First-principles data

PET-MAD-S 1.6 (machine-learned potential) predicts that Ag1 Al7 in Cmmm, no. 65 has a volume of 16.0 Å³/atom.
r2SCAN meta-GGA gives Ho3Cu4Si4 in Immm an elastic constant (C11) of 230 GPa, an elastic constant (C12) of 76.0 GPa, an elastic constant (C13) of 57.7 GPa, an elastic constant (C22) of 215 GPa, an elastic constant (C23) of 54.9 GPa and an elastic constant (C33) of 240 GPa.
r2SCAN+rVV10 with HSE06 band edges predicts that a vacancy on the Cd sublattice in Cd1 Se2 Zn1 in P-4m2, no. 115 (remark: further charges may be stable) has a zero phonon line (electron capture at charge -1) of 0.97 eV, a relaxation energy (electron capture at charge -1) of 0.43 eV, a mean phonon energy (electron capture at charge -1) of 16 meV, a lower bound on the Huang Rhys factor (electron capture at charge -1) of 27.5, a classical barrier to nonradiative capture (electron capture at charge -1) of 0.17 eV and an emission peak if radiative (electron capture at charge -1) of 0.54 eV.
r2SCAN+rVV10 predicts that Sc1 Te2 in Immm, no. 71 has a mean Bader charge (Sc) of 1.64 e and a mean Bader charge (Te) of -0.82 e.
r2SCAN meta-GGA predicts that Hf3 Ru4 Zr1 in Pmmm, no. 47 has a calculated band gap of 0.00 eV.
r2SCAN meta-GGA gives Ca2Pd4InAs3 in P-4m2 a states at the Fermi level of 0.49 per eV per atom.
r2SCAN meta-GGA gives Hg1 Pt4 Te3 in P63/mmc, no. 194 a volume of 24.2 Å³/atom.
GGA-PBEsol gives As2 Cu1 Lu1 Mg1 in P3m1, no. 156 a lowest optical phonon at the zone centre (negative if imaginary) of 81.71 cm⁻¹.
r2SCAN meta-GGA gives Mg3 O2 S2 Zn1 in C2, no. 5 a static dielectric constant of 7.5.
r2SCAN+rVV10 shifted to the HSE06 gap predicts that Cl1 F3 Sn2 in P21/m, no. 11 has a refractive index at long wavelengths of 1.95, an electronic permittivity of 3.79, a refractive index at 589 nm of 2.02, a birefringence at long wavelengths of 0.115, a birefringence at 589 nm of 0.132 and a Abbe number of 18.
r2SCAN meta-GGA gives Ba1 La2 Pd9 in R-3m, no. 166 a bulk modulus of 114 GPa.
Boltzmann equation in r2SCAN predicts that Al1 Cu2 Ga1 S4 in I-4, no. 82 has a ratio of the best direction's lattice thermal conductivity to the worst's at 300 K by the Boltzmann equation in r2SCAN of 1.05, a lattice thermal conductivity in its worst direction at 300 K by the Boltzmann equation in r2SCAN of 7.97 W/(m K), a mean width of the phonons, as a share of their frequency, in r2SCAN at 300 K of 2.7 % and a mean lattice thermal conductivity at 300 K by the Boltzmann equation in r2SCAN of 8.22 W/(m K).
r2SCAN meta-GGA gives a (0001) slab of In3 Ni2 in P-3m1, no. 164 (no spin) a work function of 4.28 eV.
r2SCAN meta-GGA gives Pt8 W1 Zn2 in C2/m, no. 12 a nearest neighbours (Pt–Zn) of 2.66 Å, a nearest neighbours (W–Pt) of 2.72 Å and a nearest neighbours (Pt–Pt) of 2.73 Å.
r2SCAN meta-GGA gives Ag5 Li5 Mg1 Sb4 in Pm, no. 6 a volume of 19.7 Å³/atom.
r2SCAN+rVV10 gives non-crystalline As–Te–Se (25 at.% As, 15 at.% Te and 60 at.% Se) (remark: a learned potential made the glass) a harmonic heat capacity (500 K) of 0.288 J/(g K) and a harmonic heat capacity (600 K) of 0.289 J/(g K).